Simulation summary

compound & symmetry & functional & result \\
\hline
Sr2PdAuGa4 & Amm2, No. 38 & r2SCAN meta-GGA & states at Fermi level with spin-orbit coupling 0.39 per eV per atom \\
HfTaN & P4/nmm, No. 129 & r2SCAN meta-GGA & states at Fermi level with spin-orbit coupling 0.45 per eV per atom; cohesive energy with spin-orbit coupling 7.34 eV/atom \\
Mg2Au5 & C2/c, No. 15 & r2SCAN meta-GGA & states at Fermi level with spin-orbit coupling 0.27 per eV per atom \\
HfTaMo & Amm2, No. 38 & r2SCAN meta-GGA & states at Fermi level with spin-orbit coupling 0.90 per eV per atom \\
Sc6Ge2SiTe3 & C2/m, No. 12 & r2SCAN meta-GGA & states at Fermi level with spin-orbit coupling 0.14 per eV per atom \\
Ti2CrFeIr2Al2 & P-4m2 & r2SCAN meta-GGA & states at Fermi level with spin-orbit coupling 0.22 per eV per atom; cohesive energy with spin-orbit coupling 5.41 eV/atom \\
YWFe6Co5 & Imm2, No. 44 & r2SCAN meta-GGA & states at Fermi level with spin-orbit coupling 0.65 per eV per atom; cohesive energy with spin-orbit coupling 4.78 eV/atom \\
La5Pb3As & P63/mcm, No. 193 & r2SCAN meta-GGA & states at Fermi level with spin-orbit coupling 0.18 per eV per atom \\
Sr2AlSn & P21/m, No. 11 & r2SCAN meta-GGA & states at Fermi level with spin-orbit coupling 0.48 per eV per atom \\
Pd7AuSe2 & I4/mmm, No. 139 & r2SCAN meta-GGA & states at Fermi level with spin-orbit coupling 0.76 per eV per atom \\
ilmenite-type silver bismuthate & - & r2SCAN meta-GGA & states at Fermi level with spin-orbit coupling 0.16 per eV per atom \\
VRu2Ir & P1, No. 1 & r2SCAN meta-GGA & states at Fermi level with spin-orbit coupling 0.66 per eV per atom; cohesive energy with spin-orbit coupling 6.12 eV/atom \\
Sb2F13 & P-1, No. 2 & r²SCAN+rVV10 & states at Fermi level with spin-orbit coupling 0.52 per eV per atom \\
Remeika phase Sm3Co4Sn13 & - & r2SCAN meta-GGA & states at Fermi level with spin-orbit coupling 0.36 per eV per atom \\
Ca3IrAg & Fmmm, No. 69 & r2SCAN meta-GGA & states at Fermi level with spin-orbit coupling 0.45 per eV per atom \\
Mg6Ir5Zn & Cmmm, No. 65 & r2SCAN meta-GGA & states at Fermi level with spin-orbit coupling 0.45 per eV per atom; cohesive energy with spin-orbit coupling 3.94 eV/atom \\
Hf2Ti4Ga3C3 & C2/c, No. 15 & r2SCAN meta-GGA & states at Fermi level with spin-orbit coupling 0.38 per eV per atom \\
CuTiTe2 & P21/m, No. 11 & r2SCAN meta-GGA & states at Fermi level with spin-orbit coupling 0.19 per eV per atom \\
TiIrGa & P-62m & r2SCAN meta-GGA & states at Fermi level with spin-orbit coupling 0.14 per eV per atom \\
NbIrGa & P-62m, No. 189 & r2SCAN meta-GGA & states at Fermi level with spin-orbit coupling 0.39 per eV per atom \\
BaSrAuIn & Amm2, No. 38 & r2SCAN meta-GGA & states at Fermi level with spin-orbit coupling 0.75 per eV per atom \\
Ag2Au2Zn7 & C2/m, No. 12 & r2SCAN meta-GGA & states at Fermi level with spin-orbit coupling 0.23 per eV per atom \\
PtTe2Se2 & C2/m, No. 12 & r²SCAN+rVV10 & states at Fermi level with spin-orbit coupling 0.22 per eV per atom \\
HfMnAu4 & C2/m & r2SCAN meta-GGA & states at Fermi level with spin-orbit coupling 0.31 per eV per atom \\